Formula	Symmetry	Case	lab value	Method	Remark	Result
Gd5Y3O12	I212121	-	-	r²SCAN	-	hole mass (along b) 6.2 m_e; hole mass (along c) 7.0 m_e; hole mass (along a) 8.8 m_e
SrPdAs	P63/mmc	-	-	r²SCAN	-	colour CIELAB (L*) 73; colour CIELAB (a*) 1; colour CIELAB (b*) 6; colour CIELAB (C*) 6
ScAlCO	R-3m	temperature: 900, bands: hse06, carriers: electrons, doping: 19	-	perturbation theory (r2SCAN)	-	electronic permittivity, as AMSET was given it 7.8
LaAg3Se3	R-3	-	-	HSE06	-	calculated band gap 1.83 eV
Hf2ZrGeO8	I-42m	-	-	r²SCAN	-	mean on site force constant (Hf) 376 N/m; mean on site force constant (Zr) 333 N/m; mean on site force constant (Ge) 521 N/m; mean on site force constant (O) 250 N/m
ZrRuZn11	C2/m	-	-	r²SCAN	-	electrons per atom (filled shells, Zr 4d) 3.6; band centre from the Fermi level (filled shells, Zr 4d) -1.88 eV; electrons per atom (filled shells, Ru 4d) 8.0; band centre from the Fermi level (filled shells, Ru 4d) -2.19 eV; electrons per atom (filled shells, Zn 3d) 10; band centre from the Fermi level (filled shells, Zn 3d) -7.67 eV
NiCo2Se4	Fd-3m	-	-	r²SCAN	-	plasma frequency 2.42 eV; rms Fermi velocity 3.23 ×10⁵ m/s; resistivity times mean free path 30.0 ×10⁻¹⁶ Ω m²
Ba4Pd3Zn	Pmm2	-	-	r²SCAN	-	electrons per atom (filled shells, Ba 5p) 6.0; band centre from the Fermi level (filled shells, Ba 5p) -14.11 eV; electrons per atom (filled shells, Pd 4d) 9.7; band centre from the Fermi level (filled shells, Pd 4d) -2.64 eV; electrons per atom (filled shells, Zn 3d) 10; band centre from the Fermi level (filled shells, Zn 3d) -7.43 eV
ScInN2	I41/amd	-	-	PET-MAD-S 1.6+D3(BJ) (machine-learned potential)	-	lowest optical phonon at the zone centre (negative if imaginary) 152.2 cm⁻¹
Sr4Al6O12S	I-43m	electrons	-	HSE06 with spin–orbit coupling	-	Seebeck coefficient at 300 K (doping 1e+18 per cm³) -386 μV/K; Seebeck coefficient at 300 K (doping 1e+19 per cm³) -197 μV/K; Seebeck coefficient at 300 K (doping 1e+20 per cm³) -60 μV/K
Sr2Cu(OH)6	P21/c	-	-	r²SCAN	-	hole mass (at 22° from the normal to the bc plane) 13 m_e; hole mass (along b) 18 m_e; hole mass (at 2° from [10−1]) 31 m_e
MnRuBr6	C2/m	-2.4% biaxial strain in the (010) plane	-	HSEsol	-	largest spin moment on one atom 4.494 μB
Fe3Al	Fm-3m	+1.5% uniaxial strain along [110]	unstrained Fe3Al (DO3, Fm-3m): ordered moment 2.18 μB (for Fe, 300 K, Fe_II site, spin moment, corrected to perfect atomic order)	PBEsol+SOC	-	density of states within about 0.2 eV of the Fermi level 0.890 states/eV per atom; largest spin moment on one atom 2.316 μB; largest orbital moment on one atom, in size 0.062 μB
C26H34Br2N2	P-1	-	-	r2SCAN+rVV10	-	elastic constant (C44) 5.9 GPa; elastic constant (C55) 6.3 GPa; elastic constant (C66) 3.4 GPa; elastic constant (C14) 0.0 GPa; elastic constant (C15) 0.0 GPa; elastic constant (C16) 1.0 GPa
(10-10)-oriented Sc3AgIn2 surface	P-3m1	4.3 Å film	-	r²SCAN	-	mean distance to the nearest neighbour 2.876 Å; distance between the film's outermost nuclei 2.962 Å; shortest distance between two atoms 2.700 Å
C10H8O3	P-1	-	-	r2SCAN+rVV10	-	energy of formation -0.25 eV per atom
(110)-oriented CsCl-type ThSb surface	-	16.2 Å film	-	LDA	-	density of states within about 0.2 eV of the Fermi level 1.030 states/eV per atom
Ni19Si12	C2	-	-	r²SCAN	-	volume 11.4 Å³ per atom
KPb2InCl6	R3	-	-	r2SCAN+rVV10	-	hole mass (in the ab plane) 3.4 m_e; hole mass (along c) 1.8 m_e
Sr2NiN2	I4/mmm	-	-	r²SCAN	-	gap slope with pressure -1.9 meV/GPa; calculated gap slope with log volume 0.15 eV; calculated least direct gap slope with log volume 0.16 eV; log moment slope with log volume 0.17; hydrostatic bulk modulus 76.5 GPa
Ba2RhAgGa	P4/nmm	-	-	r²SCAN	-	plasma frequency 2.30 eV; rms Fermi velocity 3.60 ×10⁵ m/s; resistivity times mean free path 35.4 ×10⁻¹⁶ Ω m²; lowest plasma frequency 1.60 eV; highest plasma frequency 2.58 eV; resistivity times mean free path along best axis 28.8 ×10⁻¹⁶ Ω m²
TaNbAsP	Cm	-	-	PBEsol	-	bulk modulus 196 GPa
Se2S	P21	electron carriers	-	r2SCAN with spin–orbit coupling	-	Seebeck coefficient at 600 K (doping 1e+18 per cm³) -708 μV/K; Seebeck coefficient at 600 K (doping 1e+19 per cm³) -510 μV/K; Seebeck coefficient at 600 K (doping 1e+20 per cm³) -316 μV/K; Seebeck coefficient at 600 K (doping 1e+21 per cm³) -143 μV/K
InWO4	Cmmm	-	-	r2SCAN+U	-	rms displacement along one axis at 298 K (In) 0.062 Å; rms displacement along one axis at 298 K (W) 0.055 Å; rms displacement along one axis at 298 K (O) 0.076 Å
Ba2PdZn4Ga3	P-4m2	-	-	r²SCAN	-	resistivity times mean free path along worst axis 33.6 ×10⁻¹⁶ Ω m²
NiZn8Ga2	C2/m	-	-	r²SCAN	-	quadrupole coupling size (Ga) 9.16 MHz; highest NQR line (Ga) 4.58 MHz
Sc6Ir5Ga	Immm	-	-	r²SCAN	metallic, and in good metals electrons carry most of the heat	bulk over shear modulus 2.17; longitudinal sound speed 4.94 km/s; transverse sound speed 2.64 km/s; mean sound speed 2.95 km/s; Debye temperature 342 K; minimum lattice thermal conductivity 0.86 W/(m K)
SrLaI4	C2/c	positive charge carriers (holes)	-	r2SCAN with spin–orbit coupling	The undoped crystal's own electrons and holes change the coefficient by 10 μV/K or more up to 10²⁰ per cm³ at 300 K, up to 10²⁰ at 600 K and up to 10²⁰ at 900 K, and the second set's often at heavier doping and lower temperature too. Those values hang on the overlap, and on giving electrons and holes the same relaxation time. r2SCAN can close a real gap	Seebeck coefficient at 300 K (doping 1e+19 per cm³) 10 μV/K; Seebeck coefficient at 300 K (doping 1e+20 per cm³) 39 μV/K; Seebeck coefficient at 300 K (doping 1e+21 per cm³) 2 μV/K
AgCrHfS4	P2/m	-	-	HSE06	-	calculated least direct gap 1.79 eV; calculated band gap with spin-orbit coupling 1.72 eV
NiPd5	P4/mmm	(100) surface, ending in half a plane of Pd over NiPd2	-	r²SCAN	-	tensile surface stress averaged over directions 1.0 N/m
Ba4In2Te2Se5	P4/mbm	In vacancy (V_In), in the growth that favours it most	-	r2SCAN+rVV10 with HSE06 band edges	-	formation energy with Fermi level in mid gap 1.27 eV
BaSrCaSeO6	F-43m	-	-	r²SCAN	signs depend on the cell's orientation	electrons' part of the Pockels coefficient (r41) 0.15 pm/V